At the BLYP level, ScZrRhCu (F-43m) shows a N(E) within ~0.2 eV of EF of 0.774 states/eV per atom and an average vF of 3.755 10⁵ m/s. According to HISS+SOC, Ta2Ru2NiCo3 (#12) has a N(E) within ~0.2 eV of EF of 0.239 states/eV per atom. According to DFT-PBEsol, Ba2N2F (#15) has a N(E) within ~0.2 eV of EF of 0.382 states/eV per atom. At the vdW-DF-cx level, Hf3Se4Te2 (#12) (at 1 GPa) shows a N(E) within ~0.2 eV of EF of 0.107 states/eV per atom. According to DFT-PBEsol, Ru8Co (I4/mmm) has a N(E) within ~0.2 eV of EF of 1.683 states/eV per atom, a spin polarisation of the electronic states near the Fermi level of -12.42 % and a largest single-site spin moment (m_max) of 1.286 μB. According to PBEsol+SOC, Y2Mn2CSi2 (C2/m) (at 1.5 GPa) has a N(E) within ~0.2 eV of EF of 0.608 states/eV per atom, a largest single-site spin moment (m_max) of 1.021 μB and a maximum absolute local orbital moment of 0.014 μB. At the DFT-PBEsol level, the (110) face of WMn2Ga (#123) (6.3 Å thick film) shows a N(E) within ~0.2 eV of EF of 0.877 states/eV per atom, a spin polarisation of the electronic states near the Fermi level of -56.49 % and a largest single-site spin moment (m_max) of 1.897 μB. At the DFT (LDA) level, the (010) face of ordered BaSn0.5Ge0.5 (#38) (10.3 Å thick film) shows a N(E) within ~0.2 eV of EF of 0.717 states/eV per atom. According to r²SCAN+rVV10, Ni2AgCuIn2 (#156) (-1% (11-20) biaxial strain) has a N(E) within ~0.2 eV of EF of 0.444 states/eV per atom, an E_strain of 1.730 meV per atom and an average in-plane stress (σxx + σyy)/2 (tensile > 0) of -2.053 GPa. According to r²SCAN+rVV10, MnMo5 (#65) (remark: not the ground state) has a N(E) within ~0.2 eV of EF of 0.726 states/eV per atom, a spin polarisation of the electronic states near the Fermi level of 44.66 % and a largest single-site spin moment (m_max) of 3.257 μB. According to DFT (r2SCAN), vanadium monosulfide (#8) (same cell size and shape as NbS) has a N(E) within ~0.2 eV of EF of 0.648 states/eV per atom, an average vF of 1.437 10⁵ m/s, a spin polarisation of the electronic states near the Fermi level of 51.45 % and a largest single-site spin moment (m_max) of 1.787 μB. At the LDA (VWN) level, TiRh3 (Pm-3m) (+3% uniaxial strain along [111]) shows a N(E) within ~0.2 eV of EF of 0.971 states/eV per atom and an average vF of 3.900 10⁵ m/s. At the WC level, ScTaP2 (R-3m) (on the lattice of ScZrP2) shows a N(E) within ~0.2 eV of EF of 0.417 states/eV per atom and an average vF of 4.776 10⁵ m/s. At the DFT (r2SCAN) level, NaMnAs (#129) (at 4.5 GPa) (remark: doubtful: it relaxed to a cell whose proportions differ from the given one's by over 8%) shows a N(E) within ~0.2 eV of EF of 0.487 states/eV per atom, a spin polarisation of the electronic states near the Fermi level of -31.66 %, an isotropic shear modulus μ (Hill approximation) of 27.88 GPa, a polycrystalline Young's modulus (Hill) of 69.90 GPa, a c11 of 94.33 GPa and a c12 of 18.16 GPa. At the DFT (r2SCAN) level, Fe4IrNiGe2 (#115) (remark: doubtful: it relaxed to a cell whose proportions differ from the given one's by over 8%) shows a N(E) within ~0.2 eV of EF of 0.389 states/eV per atom, a spin polarisation of the electronic states near the Fermi level of 2.76 % and a largest single-site spin moment (m_max) of 2.979 μB. According to TM, MnFePdGa (#216) has a N(E) within ~0.2 eV of EF of 0.590 states/eV per atom, an average vF of 1.945 10⁵ m/s, a spin polarisation of the electronic states near the Fermi level of 67.47 % and a largest single-site spin moment (m_max) of 3.118 μB. According to hybrid DFT (HSE06), TaIrRhNi (Pmmm) has a N(E) within ~0.2 eV of EF of 0.557 states/eV per atom and an average vF of 3.812 10⁵ m/s. At the hybrid DFT (HSE06) level, ordered ScTe0.5S0.5 (#194) shows a N(E) within ~0.2 eV of EF of 0.227 states/eV per atom, an isotropic shear modulus μ (Hill approximation) of 52.21 GPa, a polycrystalline Young's modulus (Hill) of 131.0 GPa, a c11 of 137.4 GPa, a c12 of 60.72 GPa and a c13 of 60.66 GPa. At the rSCAN level, Sr3CaAu (#221) shows a N(E) within ~0.2 eV of EF of 0.850 states/eV per atom. According to SCAN+rVV10, dinickel boride (#140) (sheared by +4.5% between the [001] and [100] axes) has a N(E) within ~0.2 eV of EF of 0.575 states/eV per atom. According to DFT-PBEsol, the (11-20) face of Mg4RhAu2Ag (#166) (9.1 Å thick film) (remark: doubtful) has a N(E) within ~0.2 eV of EF of 0.461 states/eV per atom. At the TASK level, iridium diboride (#59) (at 20 GPa) shows a N(E) within ~0.2 eV of EF of 0.244 states/eV per atom. At the BEEF-vdW level, V2Rh (#139) shows a N(E) within ~0.2 eV of EF of 1.578 states/eV per atom and an average vF of 2.587 10⁵ m/s. According to r²SCAN+rVV10, MgYCu4 (F-43m) (on the lattice of MgYCo4) has a N(E) within ~0.2 eV of EF of 0.422 states/eV per atom.